{"formula": "MgIn4Bi2", "sg": "Cmmm", "xc": "r2SCAN+rVV10", "shear elastic modulus [GPa]": 7.4, "modulus of elasticity in tension [GPa]": 20.8, "ν": 0.41, "ρ [g/cm^3]": 7.63, "bulk modulus [GPa]": 37.6, "universal anisotropy factor AU": 2.0}
{"formula": "Ba3Mg2Cu2Bi4", "sg": "P-3m1", "xc": "SevenNet-l3i5+D3(BJ) (machine-learned potential)", "isotropic shear modulus μ (Hill approximation) [GPa]": 16.34, "E_Hill [GPa]": 43.53, "elastic modulus C11 [GPa]": 70.56, "elastic modulus C12 [GPa]": 38.65, "elastic modulus C13 [GPa]": 30.75, "elastic modulus C33 [GPa]": 53.91}
{"formula": "rhombohedral KBrO3 (11-20) covered by tetragonal SnO2 (101)", "xc": "r2SCAN+rVV10", "ideal work of separation (W_sep) [J/m^2]": 0.917, "shortest nearest-neighbour distance across the interface [Å]": 2.11, "interface dipole potential step ΔV [eV]": 1.69}
{"formula": "Hf3Ti2Al3(21-30) surface", "sg": "P63/mcm", "xc": "r2SCAN", "E_surf [J/m^2]": 2.1}
{"formula": "Li3Dy", "sg": "Fm-3m", "xc": "rMS-RPBEl", "remark": "doubtful: the run may have ended in a false, metastable or unconverged electronic or spin state", "E_f [eV atom⁻¹]": 0.2}
{"formula": "tetragonal PbTiO3", "case": "Ti vacancy", "xc": "HSE06", "E_ZPL (electron capture, initial charge 0) [eV]": 2.63, "lattice relaxation energy for electron capture by the 0 charge state [eV]": 1.86, "mean phonon energy of the q → q − 1 electron-capture transition with q = 0 [meV]": 98, "classical energy barrier to non-radiative electron capture by the defect in charge state 0 [eV]": 0.08}
{"formula": "Mo3Pt12Al", "sg": "P4/mmm", "case": "lattice fixed to that of Cr3Pt12Al", "xc": "r2SCAN", "magnetic moment [Bohr magnetons per atom]": 0.3}
{"formula": "tetragonal HfO2", "case": "O 1s XPS peak, reference: IrO2, in space group 136", "xc": "r2SCAN", "core-level binding energy referenced to the VBM [eV]": 527.81, "core-level shift [eV]": -2.19, "initial-state CLS [eV]": -3.85, "final-state relaxation component of ΔBE [eV]": 1.66}